Simulation summary

Compound & Symmetry & System & Method & min. optical phonon freq. at Γ (imag. as negative) [cm-1] \\
\hline
Mg₄IrCu & I422 & pressure: 5 GPa & PET-OMAD-S (machine-learned potential) & 121.4 \\